First-principles data

AgNiHf₂ in #225 by DFT (LDA) => volume of the conventional unit cell 267.9 Å³, number of atoms in the cell 16
AgScTe2 in R-3m by r²SCAN+rVV10 => unit-cell volume (hexagonal axes) 316.9 Å³, number of atoms in the cell 12